Calculated properties

formula & symmetry & method & convex hull distance ΔE$_{hull}$ [meV per atom] & energy of cohesion [eV atom⁻¹] & ρ [g/cm3] \\
\hline
V$_{2}$Mg$_{2}$CuO$_{8}$ & P2$_{1}$/c & DFT (r2SCAN) & 8 & 5.49 & 3.95 \\